Calculated properties

Fe2 O9 Sr3 Ti1 in P4/mmm, tetragonal, ε_[110] = +0.8%, uniaxial by hybrid DFT (HSE06) → net magnetic moment μ 0.53 μB per atom
Cl3 N1 Np2 in C2/m, monoclinic by r2SCAN shifted to the HSE06 gap → static refractive index n(0) 2.25, ion-clamped dielectric constant 5.08, index of refraction at 589 nm 2.63, static electronic birefringence 0.104, optical birefringence at 589 nm 0.568, E_onset (direct absorption, α = 1/μm) 1.92 eV
Bi1 Na1 S3 Sn1 in P2₁/m, monoclinic by hybrid DFT (HSE06) → calculated bandgap energy 1.86 eV
Dy1 S8 Sm3 Tl4 in R3̄m, rhombohedral by r2SCAN+rVV10 → conduction-band effective mass parallel to the ab plane 0.80 m₀, c-axis electron effective mass 7.0 m₀